{"compound": "orthorhombic Bi2 Ge1 O5", "space_group": "Cmc21, No. 36", "method": "r²SCAN", "S_vib(50 K) [J/(mol K)]": 24.8, "S_vib(100 K) [J/(mol K)]": 67.2, "S_vib(200 K) [J/(mol K)]": 142.4, "S_vib(298 K) [J/(mol K)]": 200.8, "S_vib(600 K) [J/(mol K)]": 323.2, "S_vib(1000 K) [J/(mol K)]": 420.8}
{"compound": "hexagonal In1 Mg1 Tm1", "space_group": "P-62m, No. 189", "method": "r²SCAN", "distance to the convex hull [meV/atom]": 0.0, "N(EF) [per eV per atom]": 0.13, "γ_bare [mJ/(mol K²)]": 0.90, "crystallographic density Dx [g cm⁻³]": 6.96}
{"compound": "Mg12InSn3", "space_group": "P4/mmm", "method": "r²SCAN", "distance to the convex hull [meV/atom]": 40, "cohesive energy Ec [eV per atom]": 2.18, "N(EF) [per eV per atom]": 0.38, "γ_bare [mJ/(mol K²)]": 14.2, "crystallographic density Dx [g cm⁻³]": 3.58, "formation energy per atom including spin-orbit coupling [eV per atom]": -0.134}
{"compound": "Zr13Pt2", "space_group": "P-1", "method": "r²SCAN", "distance to the convex hull [meV/atom]": 68, "cohesive energy Ec [eV per atom]": 5.96, "N(EF) [per eV per atom]": 1.00, "γ_bare [mJ/(mol K²)]": 35.6, "crystallographic density Dx [g cm⁻³]": 7.90, "formation energy per atom including spin-orbit coupling [eV per atom]": -0.268}
{"compound": "SrAg9Ga2", "space_group": "I41/amd", "method": "r2SCAN, harmonic", "ratio of upper to lower edge energy of the lowest-energy phonon gap with the r2SCAN meta-GGA (taken as 1 if gapless)": 1, "phonon zero-point energy computed with the r2SCAN functional [meV/atom]": 18.7, "S_vib(298 K, r2SCAN) [J/(mol K)]": 547}
{"compound": "YCdZn", "space_group": "P-62m", "method": "r²SCAN", "distance to the convex hull [meV/atom]": 0.0, "cohesive energy Ec [eV per atom]": 2.64, "N(EF) [per eV per atom]": 0.58, "γ_bare [mJ/(mol K²)]": 4.11, "crystallographic density Dx [g cm⁻³]": 6.77}
{"compound": "rhombohedral Si2 V3 W3", "space_group": "R32, No. 155", "method": "r²SCAN", "distance to the convex hull [meV/atom]": 0.0, "cohesive energy Ec [eV per atom]": 6.31, "N(EF) [per eV per atom]": 0.37, "γ_bare [mJ/(mol K²)]": 6.96, "crystallographic density Dx [g cm⁻³]": 11.49, "formation energy per atom including spin-orbit coupling [eV per atom]": -0.388}
{"compound": "cubic Ge1 In7 Ir1 O8", "space_group": "F-43m, No. 216", "method": "r²SCAN", "molar heat capacity at constant volume at 50 K [J/(mol K)]": 85, "molar heat capacity at constant volume at 100 K [J/(mol K)]": 184, "molar heat capacity at constant volume at 200 K [J/(mol K)]": 303, "molar heat capacity at constant volume at 298 K [J/(mol K)]": 355, "molar heat capacity at constant volume at 600 K [J/(mol K)]": 403, "molar heat capacity at constant volume at 1000 K [J/(mol K)]": 416}